1. Mg$_{4}$IrPd$_{3}$ (#123): DFT (r2SCAN) optical absorption per unit volume of a small spherical particle in water between 400 and 700 nm 25 μm²/μm³, optical absorption per unit volume of a small spherical particle in water between 700 and 1350 nm 4.4 μm²/μm³
2. Cs$_{2}$Tl$_{2}$Te$_{2}$Se (#12): r2SCAN+rVV10 optical absorption per unit volume of a small spherical particle in water between 400 and 700 nm 19 μm²/μm³, optical absorption per unit volume of a small spherical particle in water between 700 and 1350 nm 2.2 μm²/μm³
3. La$_{3}$Bi (#221): r2SCAN+rVV10 optical absorption per unit volume of a small spherical particle in water between 400 and 700 nm 23 μm²/μm³, optical absorption per unit volume of a small spherical particle in water between 700 and 1350 nm 4.4 μm²/μm³
4. Zr$_{2}$Se (#58): DFT (r2SCAN) optical absorption per unit volume of a small spherical particle in water between 400 and 700 nm 15 μm²/μm³, optical absorption per unit volume of a small spherical particle in water between 700 and 1350 nm 4.9 μm²/μm³
5. Y$_{2}$ZrInC (#123): DFT (r2SCAN) optical absorption per unit volume of a small spherical particle in water between 400 and 700 nm 12 μm²/μm³, optical absorption per unit volume of a small spherical particle in water between 700 and 1350 nm 2.6 μm²/μm³
6. ZrGa2-type TiAl$_{2}$: DFT (r2SCAN) optical absorption per unit volume of a small spherical particle in water between 400 and 700 nm 15 μm²/μm³, optical absorption per unit volume of a small spherical particle in water between 700 and 1350 nm 5.2 μm²/μm³
7. CaPdPt$_{3}$B (#191): DFT (r2SCAN) optical absorption per unit volume of a small spherical particle in water between 400 and 700 nm 17 μm²/μm³, optical absorption per unit volume of a small spherical particle in water between 700 and 1350 nm 5.2 μm²/μm³
8. Sr$_{2}$AuBi$_{2}$ (#12): r2SCAN+rVV10 optical absorption per unit volume of a small spherical particle in water between 400 and 700 nm 13 μm²/μm³, optical absorption per unit volume of a small spherical particle in water between 700 and 1350 nm 4.9 μm²/μm³
9. La$_{4}$AsPS$_{2}$ (#10): r2SCAN+rVV10 optical absorption per unit volume of a small spherical particle in water between 400 and 700 nm 9.2 μm²/μm³, optical absorption per unit volume of a small spherical particle in water between 700 and 1350 nm 25 μm²/μm³
10. SrMgPt2Ga (I-4m2): DFT (r2SCAN) optical absorption per unit volume of a small spherical particle in water between 400 and 700 nm 23 μm²/μm³, optical absorption per unit volume of a small spherical particle in water between 700 and 1350 nm 6.8 μm²/μm³
11. Pt2AuZn4 (Cmmm): DFT (r2SCAN) optical absorption per unit volume of a small spherical particle in water between 400 and 700 nm 21 μm²/μm³, optical absorption per unit volume of a small spherical particle in water between 700 and 1350 nm 4.6 μm²/μm³
12. MnRhPdAl (I-4m2): DFT (r2SCAN) optical absorption per unit volume of a small spherical particle in water between 400 and 700 nm 14 μm²/μm³, optical absorption per unit volume of a small spherical particle in water between 700 and 1350 nm 4.0 μm²/μm³
13. TlAuBr3 (Cmc21): r2SCAN+rVV10 optical absorption per unit volume of a small spherical particle in water between 400 and 700 nm 12 μm²/μm³, optical absorption per unit volume of a small spherical particle in water between 700 and 1350 nm 12 μm²/μm³
14. La2NiAu (P21/m): DFT (r2SCAN) optical absorption per unit volume of a small spherical particle in water between 400 and 700 nm 19 μm²/μm³, optical absorption per unit volume of a small spherical particle in water between 700 and 1350 nm 6.4 μm²/μm³
15. HfVCo$_{4}$ (#216): DFT (r2SCAN) optical absorption per unit volume of a small spherical particle in water between 400 and 700 nm 13 μm²/μm³, optical absorption per unit volume of a small spherical particle in water between 700 and 1350 nm 3.5 μm²/μm³
16. Hf2ZrIrAu2Ga3 (Amm2): DFT (r2SCAN) optical absorption per unit volume of a small spherical particle in water between 400 and 700 nm 12 μm²/μm³, optical absorption per unit volume of a small spherical particle in water between 700 and 1350 nm 5.1 μm²/μm³
17. Ir$_{3}$PtB$_{3}$ (#148): DFT (r2SCAN) optical absorption per unit volume of a small spherical particle in water between 400 and 700 nm 17 μm²/μm³, optical absorption per unit volume of a small spherical particle in water between 700 and 1350 nm 4.3 μm²/μm³
18. Rb$_{2}$Zn$_{3}$ScF$_{12}$ (#166): DFT (r2SCAN) optical absorption per unit volume of a small spherical particle in water between 400 and 700 nm 3.6 μm²/μm³, optical absorption per unit volume of a small spherical particle in water between 700 and 1350 nm 7.4 μm²/μm³
19. Sr$_{2}$CuGa$_{3}$Sn$_{4}$ (#115): DFT (r2SCAN) optical absorption per unit volume of a small spherical particle in water between 400 and 700 nm 12 μm²/μm³, optical absorption per unit volume of a small spherical particle in water between 700 and 1350 nm 4.4 μm²/μm³
20. La2Zn6Ga3 (P-62m): DFT (r2SCAN) optical absorption per unit volume of a small spherical particle in water between 400 and 700 nm 13 μm²/μm³, optical absorption per unit volume of a small spherical particle in water between 700 and 1350 nm 5.2 μm²/μm³
21. LaZrGe (#139): DFT (r2SCAN) optical absorption per unit volume of a small spherical particle in water between 400 and 700 nm 15 μm²/μm³, optical absorption per unit volume of a small spherical particle in water between 700 and 1350 nm 5.8 μm²/μm³
22. Ag$_{3}$O (#162): DFT (r2SCAN) optical absorption per unit volume of a small spherical particle in water between 400 and 700 nm 15 μm²/μm³, optical absorption per unit volume of a small spherical particle in water between 700 and 1350 nm 4.5 μm²/μm³
23. Sc4Ag3Au (P4/mmm): DFT (r2SCAN) optical absorption per unit volume of a small spherical particle in water between 400 and 700 nm 27 μm²/μm³, optical absorption per unit volume of a small spherical particle in water between 700 and 1350 nm 10 μm²/μm³
24. SrYS$_{2}$ (#166): DFT (r2SCAN) optical absorption per unit volume of a small spherical particle in water between 400 and 700 nm 18 μm²/μm³, optical absorption per unit volume of a small spherical particle in water between 700 and 1350 nm 35 μm²/μm³